First-principles data

Y5Co2Zn [I4/mcm] was studied in r²SCAN, where its Y 4d partial density of states at the Fermi level per eV per Y atom equals 0.83, its Co 3d partial density of states at the Fermi level per eV per Co atom equals 0.40 and its Zn 3d partial density of states at the Fermi level per eV per Zn atom equals 0.012.
a Ti₃InN (100)/GaSb (110) stack was studied in r2SCAN+rVV10, where its shortest distance across the interface equals 2.58 Å and its interface dipole equals -0.789 eV.
NiO2F [C2221] was studied in HSE06, where its calculated band gap Eg equals 0.00 eV.
Within r²SCAN, BaSnF₄ [Cmcm] is found to have a zz component of the Ba electric-field-gradient tensor in its principal axis system of -8.73 ×10²¹ V/m², a Ba-site field-gradient asymmetry parameter of 0.34, a magnitude of the Ba quadrupole coupling constant of 49.8 MHz, a Ba NQR frequency ν_NQR (highest line) of 25.4 MHz, a zz component of the Sn electric-field-gradient tensor in its principal axis system of -25.9 ×10²¹ V/m² and a Sn-site field-gradient asymmetry parameter of 0.16.
Within HSE06+D3, chalcopyrite AgAlSe₂ is found to have an E_f of -0.70 eV/atom.
Within r2SCAN+SOC, Rb₃TlS₃ [C2/m] is found to have a valence-band spin splitting of 0.00 meV, a linear-in-k valence-band spin-splitting parameter of 0.00 eV Å, a conduction band spin-splitting energy of 0.00 meV and a spin-splitting parameter α of the conduction band of 0.00 eV Å.
Cu₂(SO₄)₃ [R-3] was studied in r²SCAN, where its C11 equals 104 GPa, its C12 equals 23.6 GPa, its C13 equals 40.8 GPa, its C33 equals 101 GPa, its C44 equals 41.5 GPa and its C14 equals -5.9 GPa.
The (001) surface of CaFe15As32 [C2/m] was studied in r²SCAN, where its surface energy γ equals 0.89 J m⁻².
Y₄N₂Te₂Se [C2/m] was studied in HSE06+SOC, where its undoped Seebeck coefficient α at 600 K (scattering rate ∝ DOS) equals 487 uV/K and its undoped Seebeck coefficient α at 900 K (scattering rate ∝ DOS) equals 297 uV/K.
Al2SiO [I-42d] was studied in r2SCAN+SOC (remark: The undoped crystal's own electrons and holes change the coefficient by 10 μV/K or more up to 10²⁰ per cm³ at 300 K, up to 10²¹ at 600 K and up to 10²¹ at 900 K, and the second set's often at heavier doping and lower temperature too. Those values hang on the overlap, and on giving electrons and holes the same relaxation time. r2SCAN can close a real gap. HSE06 gives these bands no gap), where its σ/τ at zero doping and T = 300 K equals 31 ×10¹⁸ per Ω m s, its σ/τ at zero doping and T = 600 K equals 33 ×10¹⁸ per Ω m s and its σ/τ at zero doping and T = 900 K equals 37 ×10¹⁸ per Ω m s.
A sheet of In3Ga3S2Te4 [Cm] (2 layers) was studied in r2SCAN+D3(BJ), where its electron effective mass m* equals 0.37 m0.
Within r²SCAN, Ba₂Pd₄InGe₃ [P-4m2] is found to have a cell volume per atom of 21.8 Å³ per atom.